First-principles data

crystal & space group & functional & top of the phonon spectrum by r2SCAN [cm⁻¹] & vibrational entropy at 298 K by r2SCAN [J/(mol K)] & most imaginary phonon (negative, or 0 if there is none) by r2SCAN [cm⁻¹] & mean frequency of Zn's vibrations by r2SCAN [cm⁻¹] & mean force constant of Zn by r2SCAN [N/m] \\
\hline
ordered Cd$_{0.5}$Zn$_{0.5}$S & Pmn2$_1$, orthorhombic & r²SCAN+rVV10, harmonic & 334 & 65.6 & 0 & 147 & 106 \\